DFT results

According to r2SCAN, with independent particles, La3Pd4Zn4 intermetallic (Immm, No. 71) has a film extinction coefficient at 365 nm of 2.54 and a film RI at 365 nm of 2.23.
At the r2SCAN with HSE06 band edges level, F on S's site in AgMg2InS4 (I-42m) (in the growth that favours it most) (remark: further charges may be stable) shows a defect formation energy at mid-gap of 1.62 eV.
According to DFT (LDA), As1 Cs1 Li4 P1 Rb1 (Pmm2, No. 25) (remark: without LO-TO splitting) has a top zone-centre optical mode of 481 cm-1.
At the DFT-r2SCAN level, N replacing C in C2 Ge1 V4 Zn1 (P-6m2, No. 187) (substitution level 1/8) shows a DOS within ~0.4 eV of E_F of 0.637 states/eV per atom.